r²SCAN predicts that TiNbCo4 [Pmma] (2 + 2 superlattice) (remark: doubtful) has a mean Nb–neighbor distance (16 nearest neighbors) of 2.826 Å.